Calculated properties

ZnGaBO4(13-41) [R3, No. 146] by r²SCAN -> surface energy 1.1 J/m2
Mg2SnSiP4 [Pc], (210) surface by r2SCAN+rVV10 -> surface energy 0.9 J/m2
PbBi16O19(SO3)7(0 1 1) [P1, No. 1] by r²SCAN (remark: perhaps lowered by a distortion) -> surface energy 0.4 J/m2
RuSbTe [Pnma], (211) surface by r²SCAN (remark: perhaps lowered by a distortion) -> surface energy 0.7 J/m2